formula; symmetry; system; method; remark; result
SrPt5Ge2; No. 71; -; r²SCAN; -; "imaginary dielectric function ε2 (interband only) at 3 eV 10; imaginary dielectric function ε2 (interband only) at 5 eV 5.8"
CaCuN; No. 15; -; r²SCAN; -; ΔE(VB1–VB2) 0.07 eV
TaW4Mo5; P4/mmm; -; r²SCAN; -; "lattice parameter a 3.173 Å; unit-cell edge length c 15.88 Å; ρ 14.50 g/cc; average distance from each atom to its closest neighbor 2.739 Å"
KY2CuS4; No. 63; (100) slab, outermost layer KY2CuS4, subsurface KY2CuS4, from the bulk band edges; r²SCAN; -; surface ionization potential (IP) 4.4 eV
Sc6IrCo5; No. 12; -; GGA-PBEsol; -; "lattice parameter a 4.383 Å; b-axis length 13.13 Å; unit-cell edge length c 6.188 Å"
InNb3S6; No. 193; -; r²SCAN; -; V/N 20 A^3/atom
NbCoPd; No. 63; -; r²SCAN; -; "electric field gradient Vzz at Nb -0.36 ×10²¹ V/m²; EFG asymmetry (Nb) 0.92; magnitude of e²qQ/h at the Nb site 2.81 MHz; highest NQR transition frequency for Nb 0.435 MHz; electric field gradient Vzz at Co -2.97 ×10²¹ V/m²; EFG asymmetry (Co) 0.59"
Y6RuO12; R-3; -; r²SCAN; without scattering by electrons or spins; "lattice thermal conductivity along the a axis at 300 K from the Boltzmann transport equation with r2SCAN 3.01 W/m-K; r2SCAN lattice thermal conductivity κL in the b direction at 300 K from the phonon Boltzmann equation 3.01 W/m-K; κL along c at 300 K (r2SCAN-BTE) 3.74 W/m-K; isotope-pure κph at T = 300 K, averaged over directions (BTE, r2SCAN) 3.25 W/m-K; maximum directional lattice thermal conductivity at 300 K from the Boltzmann transport equation with r2SCAN 3.74 W/m-K"